Calculated properties

[the RPA on the volume (on r²SCAN's orbitals)] tetragonal SrMn2Sb2 in I4/mmm, #139: V0 (RPA) = 26.29 Å3/atom